Simulation summary

We ran r2SCAN on Sc3Ca2S6 in C2/m, #12 and found that its Ca-site Vzz is -0.81 ×10²¹ V/m², its Ca-site field-gradient asymmetry parameter is 0.04, its Ca quadrupolar coupling constant CQ (absolute value) is 0.801 MHz and its highest nuclear quadrupole resonance frequency of calcium is 0.172 MHz.
We ran r2SCAN on AgK2H3 in Cmce, #64 and found that its minimum silver–hydrogen bond distance d_min is 1.84 Å and its minimum potassium–hydrogen bond distance d_min is 2.73 Å.
We ran r²SCAN+rVV10 on LaLiCs2I6 in P-3m1, #164 and found that its average QTAIM charge of Cs is 0.86 e, its average QTAIM charge of Li is 0.90 e, its average QTAIM charge of La is 1.83 e and its average QTAIM charge of I is -0.74 e.
We ran r2SCAN on Gd2EuO4 in Fd-3m, #227 and found that its average QTAIM charge of Eu is 1.59 e, its average QTAIM charge of Gd is 2.09 e and its average QTAIM charge of O is -1.44 e.
When Nb2Pd3Se8 in Pbam is calculated with AMSET without the carriers' screening of phonons (r²SCAN's bands fitted to HSE06's, with spin-orbit coupling), the hole mobility at 600 K (AMSET) is 23 cm² V⁻¹ s⁻¹, the AMSET-calculated p-type power factor maximized over carrier concentration at 600 K is 17.6 μW/(cm K²), the S (AMSET, p = 10¹⁹ cm⁻³, T = 600 K) is 465 μV K⁻¹, the peak p-type ZT at 600 K with an assumed lattice thermal conductivity is 0.82, the AMSET hole mobility along the second-best axis at 600 K is 22 cm² V⁻¹ s⁻¹ and the 1/τ_POP (holes, pure crystal, 600 K) is 42.6 per ps.
When W2Nb in P-3m1, #164 is calculated with r2SCAN, the product of resistivity and electron mean free path along the least favourable axis is 8.57 ×10⁻¹⁶ Ω m².
We ran r2SCAN on a V2Ta2C3(001) slab in C2/m, #12 (terminated by V over C) and found that its V surface-atom displacement along the outward normal, referenced to the slab center is -0.13 Å.
When WTiS2Se2 in P-3m1, #164 ((0001) in-plane biaxial strain of +0.5%) is calculated with OFR2, the calculated band gap is 0.00 eV.
We ran r²SCAN+rVV10 on La8Ir3PtTe4 in R-3m and found that its mean Bader atomic volume of lanthanum is 22.8 Å3, its mean Bader atomic volume of iridium is 33.3 Å3, its mean Bader atomic volume of platinum is 33.6 Å3 and its mean Bader atomic volume of tellurium is 41.4 Å3.
We ran r²SCAN+rVV10 with HSE06 band edges on a film of Fe3O4(100) on MgSe(100) (remark: this method failed a lab check: a barrier's change between two metals on one substrate) and found that its Schottky barrier Φn is 1.04 eV and its Schottky barrier Φp is 1.49 eV.
When PdNi2La6 in Immm, #71 is calculated with r2SCAN, the plasma frequency is 1.72 eV, the vF,rms is 2.16 ×10⁵ m/s, the ρλ is 39.6 ×10⁻¹⁶ Ω m², the lowest free-carrier plasma energy is 1.48 eV, the maximum plasma frequency is 1.83 eV and the best-axis ρλ is 33.4 ×10⁻¹⁶ Ω m².
We ran HSE06 + SOC on n-type carriers in LiNb3O8 (lithium triniobate) in Cmcm, #63 and found that its (PF/τ)_max (300 K) is 8.7 ×10¹⁰ W/(m K² s), its (PF/τ)_max (600 K) is 20 ×10¹⁰ W/(m K² s) and its (PF/τ)_max (900 K) is 29 ×10¹⁰ W/(m K² s).
When SrIn2S4 in Fddd is calculated with r²SCAN+rVV10, the modulus of rigidity is 21.0 GPa, the tensile modulus is 53.9 GPa, the Poisson coefficient is 0.28, the density is 4.11 g/cm³, the modulus of hydrostatic compression is 40.1 GPa and the universal anisotropic index is 0.38.
We ran r²SCAN+rVV10 on C18H8Cl2CuI2N2O2 in P2_1/c, #14 and found that its E_VBM − E_VBM(opposite spin) is 0.05 eV and its onset of opposite-spin states above the bottom of the conduction band is 0.14 eV.
We ran r²SCAN+rVV10 on the 121Sb Mössbauer spectrum of CuPdCe2Sb4 in P-4m2, #115 and found that its average isomer shift relative to InSb is 0.08 mm/s.
When Mn3TiSe6 in R3 is calculated with r2SCAN, the Ti-site Vzz is 0.90 ×10²¹ V/m², the Ti-site field-gradient asymmetry parameter is 0.00, the Ti quadrupolar coupling constant CQ (absolute value) is 5.36 MHz and the highest nuclear quadrupole resonance frequency of titanium is 1.15 MHz.